Simulation summary

SeSn3Te2 [C2/c]
functional: r²SCAN+rVV10
DOS at E_F with SOC: 0.009 per eV per atom

CuIr5Mg6 [Cmmm]
functional: DFT (r2SCAN)
DOS at E_F with SOC: 0.55 per eV per atom
E_coh with spin-orbit coupling: 4.11 eV per atom

AgAu4Pd5 [P4/mmm]
functional: DFT (r2SCAN)
DOS at E_F with SOC: 0.48 per eV per atom

AgAuBa4 [P4/mmm]
functional: DFT (r2SCAN)
DOS at E_F with SOC: 0.88 per eV per atom

In3Ir2Sr3 [Cmcm]
functional: DFT (r2SCAN)
DOS at E_F with SOC: 0.68 per eV per atom

Al8MgPt6 [R-3]
functional: DFT (r2SCAN)
DOS at E_F with SOC: 0.22 per eV per atom
E_coh with spin-orbit coupling: 5.12 eV per atom

Ca2IrSi2 [C2/m]
functional: DFT (r2SCAN)
DOS at E_F with SOC: 0.35 per eV per atom
E_coh with spin-orbit coupling: 4.74 eV per atom

Rh2ZnSn2 [P4/mbm]
functional: DFT (r2SCAN)
DOS at E_F with SOC: 0.26 per eV per atom